Simulation summary

Within PET-OMat-S (machine-learned potential), zinc-blende ZnSe (F-43m) is found to have a unit cell volume (8 atoms) of 189.1 Å³ and a volume per atom of 23.64 Å³.

Mg2ZnO3 (Immm, no. 71) was studied in PET-OMAD-S (machine-learned potential), where its unit cell volume (12 atoms) equals 113.9 Å³.

Within r²SCAN, Sr2MgWO6 (Fm-3m) is found to have a unit cell volume (40 atoms) of 495.3 Å³.

Within r²SCAN+rVV10, Pd2S (P41212, no. 92) is found to have a unit cell volume of 189.6 Å³ and a number of formula units Z of 4.